Simulation summary

At the r2SCAN level, tetragonal Ti-Ni-Zn compound Ti₃Ni₂Zn (P4/mmm, tetragonal) shows an E_f of -0.30 eV atom⁻¹.